Computed values

## CoMgCaF<sub>6</sub> [No. 163]
r²SCAN+U results
single-axis rms displacement u<sub>rms</sub> (Ca, 298 K): 0.087 Å
single-axis rms displacement u<sub>rms</sub> (Mg, 298 K): 0.088 Å
single-axis rms displacement u<sub>rms</sub> (Co, 298 K): 0.087 Å
single-axis rms displacement u<sub>rms</sub> (F, 298 K): 0.109 Å

## tetragonal BaHo₂PdO₅ [P4/mbm]
r²SCAN results
single-axis rms displacement u<sub>rms</sub> (Ba, 298 K): 0.081 Å
single-axis rms displacement u<sub>rms</sub> (Ho, 298 K): 0.064 Å
single-axis rms displacement u<sub>rms</sub> (Pd, 298 K): 0.058 Å
single-axis rms displacement u<sub>rms</sub> (O, 298 K): 0.088 Å

## tetragonal PdO
r²SCAN results
single-axis rms displacement u<sub>rms</sub> (Pd, 298 K): 0.067 Å
single-axis rms displacement u<sub>rms</sub> (O, 298 K): 0.075 Å

## ZnCu<sub>2</sub>O<sub>3</sub> [No. 59]
r²SCAN results
single-axis rms displacement u<sub>rms</sub> (Cu, 298 K): 0.086 Å
single-axis rms displacement u<sub>rms</sub> (Zn, 298 K): 0.095 Å
single-axis rms displacement u<sub>rms</sub> (O, 298 K): 0.092 Å

## AuCuS [No. 63]
r²SCAN results
single-axis rms displacement u<sub>rms</sub> (Cu, 298 K): 0.177 Å
single-axis rms displacement u<sub>rms</sub> (Au, 298 K): 0.158 Å
single-axis rms displacement u<sub>rms</sub> (S, 298 K): 0.161 Å

## Mn<sub>2</sub>SiS<sub>4</sub> olivine
r²SCAN results
single-axis rms displacement u<sub>rms</sub> (Mn, 298 K): 0.112 Å
single-axis rms displacement u<sub>rms</sub> (Si, 298 K): 0.086 Å
single-axis rms displacement u<sub>rms</sub> (S, 298 K): 0.094 Å

## KLi<sub>2</sub>O<sub>3</sub>H<sub>3</sub> [No. 11]
r²SCAN+rVV10 results
single-axis rms displacement u<sub>rms</sub> (K, 298 K): 0.137 Å
single-axis rms displacement u<sub>rms</sub> (Li, 298 K): 0.116 Å
single-axis rms displacement u<sub>rms</sub> (O, 298 K): 0.120 Å
single-axis rms displacement u<sub>rms</sub> (H, 298 K): 0.162 Å

## pyrite-type AuSb<sub>2</sub>
r²SCAN results
single-axis rms displacement u<sub>rms</sub> (Au, 298 K): 0.097 Å
single-axis rms displacement u<sub>rms</sub> (Sb, 298 K): 0.100 Å

## K3Au3As2 [R-3m]
r²SCAN+rVV10 results
single-axis rms displacement u<sub>rms</sub> (K, 298 K): 0.167 Å
single-axis rms displacement u<sub>rms</sub> (Au, 298 K): 0.141 Å
single-axis rms displacement u<sub>rms</sub> (As, 298 K): 0.131 Å

## Hf<sub>2</sub>N<sub>2</sub>Se [No. 194]
r²SCAN results
single-axis rms displacement u<sub>rms</sub> (Hf, 298 K): 0.057 Å
single-axis rms displacement u<sub>rms</sub> (N, 298 K): 0.067 Å
single-axis rms displacement u<sub>rms</sub> (Se, 298 K): 0.067 Å

## YMoN3 [Pmc21]
r²SCAN results
single-axis rms displacement u<sub>rms</sub> (Y, 298 K): 0.070 Å
single-axis rms displacement u<sub>rms</sub> (Mo, 298 K): 0.062 Å
single-axis rms displacement u<sub>rms</sub> (N, 298 K): 0.084 Å

## Ga<sub>2</sub>Ca<sub>3</sub>Ge<sub>3</sub>O<sub>12</sub> garnet
r²SCAN results
single-axis rms displacement u<sub>rms</sub> (Ca, 298 K): 0.074 Å
single-axis rms displacement u<sub>rms</sub> (Ga, 298 K): 0.062 Å
single-axis rms displacement u<sub>rms</sub> (Ge, 298 K): 0.057 Å
single-axis rms displacement u<sub>rms</sub> (O, 298 K): 0.073 Å

## SnRhZr [No. 190]
r²SCAN results
single-axis rms displacement u<sub>rms</sub> (Zr, 298 K): 0.078 Å
single-axis rms displacement u<sub>rms</sub> (Rh, 298 K): 0.076 Å
single-axis rms displacement u<sub>rms</sub> (Sn, 298 K): 0.073 Å

## K<sub>3</sub>OI [No. 221]
r²SCAN+rVV10 results
single-axis rms displacement u<sub>rms</sub> (K, 298 K): 0.156 Å
single-axis rms displacement u<sub>rms</sub> (O, 298 K): 0.117 Å
single-axis rms displacement u<sub>rms</sub> (I, 298 K): 0.146 Å

## metavariscite-type InPO<sub>4</sub>·2H<sub>2</sub>O
r²SCAN results
single-axis rms displacement u<sub>rms</sub> (In, 298 K): 0.083 Å
single-axis rms displacement u<sub>rms</sub> (H, 298 K): 0.173 Å
single-axis rms displacement u<sub>rms</sub> (P, 298 K): 0.079 Å
single-axis rms displacement u<sub>rms</sub> (O, 298 K): 0.115 Å

## TiSr<sub>6</sub>O<sub>8</sub> [No. 225]
r²SCAN results
single-axis rms displacement u<sub>rms</sub> (Sr, 298 K): 0.081 Å
single-axis rms displacement u<sub>rms</sub> (Ti, 298 K): 0.069 Å
single-axis rms displacement u<sub>rms</sub> (O, 298 K): 0.082 Å

## Gd<sub>4</sub>GeO<sub>8</sub> [No. 62]
r²SCAN results
single-axis rms displacement u<sub>rms</sub> (Gd, 298 K): 0.071 Å
single-axis rms displacement u<sub>rms</sub> (Ge, 298 K): 0.069 Å
single-axis rms displacement u<sub>rms</sub> (O, 298 K): 0.091 Å

## ZnS<sub>2</sub>O<sub>7</sub> [No. 2]
r²SCAN results
single-axis rms displacement u<sub>rms</sub> (Zn, 298 K): 0.099 Å
single-axis rms displacement u<sub>rms</sub> (S, 298 K): 0.093 Å
single-axis rms displacement u<sub>rms</sub> (O, 298 K): 0.121 Å

## RhCr<sub>3</sub> [No. 223]
r²SCAN results
single-axis rms displacement u<sub>rms</sub> (Cr, 298 K): 0.071 Å
single-axis rms displacement u<sub>rms</sub> (Rh, 298 K): 0.067 Å

## Cu<sub>2</sub>Mg [No. 227]
r²SCAN results
single-axis rms displacement u<sub>rms</sub> (Mg, 298 K): 0.099 Å
single-axis rms displacement u<sub>rms</sub> (Cu, 298 K): 0.089 Å

## CuLaTe<sub>2</sub> [No. 14]
r²SCAN+rVV10 results
single-axis rms displacement u<sub>rms</sub> (La, 298 K): 0.100 Å
single-axis rms displacement u<sub>rms</sub> (Cu, 298 K): 0.132 Å
single-axis rms displacement u<sub>rms</sub> (Te, 298 K): 0.098 Å

## YLiSeS [No. 160]
r²SCAN results
single-axis rms displacement u<sub>rms</sub> (Li, 298 K): 0.201 Å
single-axis rms displacement u<sub>rms</sub> (Y, 298 K): 0.092 Å
single-axis rms displacement u<sub>rms</sub> (Se, 298 K): 0.093 Å
single-axis rms displacement u<sub>rms</sub> (S, 298 K): 0.095 Å

## RuCa<sub>3</sub>O<sub>6</sub> [No. 148]
r²SCAN results
single-axis rms displacement u<sub>rms</sub> (Ca, 298 K): 0.081 Å
single-axis rms displacement u<sub>rms</sub> (Ru, 298 K): 0.064 Å
single-axis rms displacement u<sub>rms</sub> (O, 298 K): 0.087 Å

## VNa<sub>3</sub>OS<sub>3</sub> [No. 36]
r²SCAN results
single-axis rms displacement u<sub>rms</sub> (Na, 298 K): 0.158 Å
single-axis rms displacement u<sub>rms</sub> (V, 298 K): 0.107 Å
single-axis rms displacement u<sub>rms</sub> (O, 298 K): 0.124 Å
single-axis rms displacement u<sub>rms</sub> (S, 298 K): 0.136 Å

## LiBiPd2O4 [P4/nmm]
r²SCAN results
single-axis rms displacement u<sub>rms</sub> (Li, 298 K): 0.105 Å
single-axis rms displacement u<sub>rms</sub> (Bi, 298 K): 0.081 Å
single-axis rms displacement u<sub>rms</sub> (Pd, 298 K): 0.075 Å
single-axis rms displacement u<sub>rms</sub> (O, 298 K): 0.086 Å

## Al<sub>2</sub>GeO<sub>6</sub>H<sub>2</sub> [No. 15]
r²SCAN results
single-axis rms displacement u<sub>rms</sub> (Al, 298 K): 0.062 Å
single-axis rms displacement u<sub>rms</sub> (Ge, 298 K): 0.055 Å
single-axis rms displacement u<sub>rms</sub> (O, 298 K): 0.072 Å
single-axis rms displacement u<sub>rms</sub> (H, 298 K): 0.166 Å

## CrGaCu<sub>2</sub>O<sub>4</sub> [No. 164]
r²SCAN+U results
single-axis rms displacement u<sub>rms</sub> (Cu, 298 K): 0.098 Å
single-axis rms displacement u<sub>rms</sub> (Ga, 298 K): 0.063 Å
single-axis rms displacement u<sub>rms</sub> (Cr, 298 K): 0.059 Å
single-axis rms displacement u<sub>rms</sub> (O, 298 K): 0.068 Å

## Er3Cu4Si4 [Immm]
r²SCAN results
single-axis rms displacement u<sub>rms</sub> (Er, 298 K): 0.068 Å
single-axis rms displacement u<sub>rms</sub> (Cu, 298 K): 0.089 Å
single-axis rms displacement u<sub>rms</sub> (Si, 298 K): 0.073 Å

## Na<sub>2</sub>KP<sub>3</sub>O<sub>9</sub> [No. 2]
r²SCAN results
single-axis rms displacement u<sub>rms</sub> (K, 298 K): 0.152 Å
single-axis rms displacement u<sub>rms</sub> (Na, 298 K): 0.137 Å
single-axis rms displacement u<sub>rms</sub> (P, 298 K): 0.107 Å
single-axis rms displacement u<sub>rms</sub> (O, 298 K): 0.128 Å

## CoSb<sub>3</sub> skutterudite
r²SCAN results
single-axis rms displacement u<sub>rms</sub> (Co, 298 K): 0.064 Å
single-axis rms displacement u<sub>rms</sub> (Sb, 298 K): 0.073 Å

## ScGaB<sub>2</sub>O<sub>6</sub> [No. 148]
r²SCAN results
single-axis rms displacement u<sub>rms</sub> (Sc, 298 K): 0.064 Å
single-axis rms displacement u<sub>rms</sub> (Ga, 298 K): 0.060 Å
single-axis rms displacement u<sub>rms</sub> (B, 298 K): 0.064 Å
single-axis rms displacement u<sub>rms</sub> (O, 298 K): 0.070 Å

## La2Fe2O3S2 [I4/mmm]
r²SCAN results
single-axis rms displacement u<sub>rms</sub> (La, 298 K): 0.075 Å
single-axis rms displacement u<sub>rms</sub> (Fe, 298 K): 0.099 Å
single-axis rms displacement u<sub>rms</sub> (O, 298 K): 0.098 Å
single-axis rms displacement u<sub>rms</sub> (S, 298 K): 0.093 Å